Computed values

Q: What does DFT-r2SCAN give for Au2Bi3Pd (P63/mcm, No. 193)?
A: The cell volume (12 atoms) is 296.2 Å³.

Task: estimate the MEAM (force field) result for L10 CoPt (P4/mmm, No. 123).
Answer: unit cell volume (Z = 1) 27.01 Å³

Task: estimate the EAM (force field) result for CoNi3TaZr (Cc, No. 9).
Answer: volume of the conventional unit cell (Z = 4) 315.2 Å³

Task: estimate the DFT-r2SCAN result for Dy2NiSi2 (C2/m, No. 12).
Answer: unit cell volume 374.2 Å³ and number of atoms in the cell 20

Task: estimate the PET-OMat-S (machine-learned potential) result for CrMnO6Ti2 (R3, No. 146) (remark: not the ground state).
Answer: unit-cell volume (hexagonal axes) 334.2 Å³, number of atoms in the cell 30 and volume per atom 11.14 Å³

Task: estimate the PET-OMAD-S (machine-learned potential) result for GaPt2Sb (Pmn21, No. 31).
Answer: unit cell volume (8 atoms) 141.5 Å³

Q: What does r2SCAN+D3(BJ)+SOC give for SeTeZn2 (I-42d, No. 122)?
A: The unit-cell volume is 401.4 Å³, the number of formula units Z is 4 and the volume per atom is 25.09 Å³.

Task: estimate the DFT-PBEsol result for GeLuRh (Pnma, No. 62).
Answer: unit-cell volume (12 atoms) 209.0 Å³

Task: estimate the r2SCAN+rVV10 result for HfLuNb3O20W3 (Cmm2, No. 35).
Answer: unit-cell volume (Z = 2) 730.8 Å³

Task: estimate the HSE12s result for Ca4GePt4Si3 (R3, No. 146).
Answer: volume of the conventional unit cell (hexagonal axes) 778.2 Å³ and number of formula units Z 3

Task: estimate the DFT-r2SCAN result for ScHfGe4 (Amm2).
Answer: unit-cell volume (Z = 2) 216.5 Å³

Task: estimate the r2SCAN+rVV10 result for CaCl2PtTe2 (P-3m1, No. 164).
Answer: cell volume V 167.9 Å³, number of formula units Z 1 and volume per atom 27.99 Å³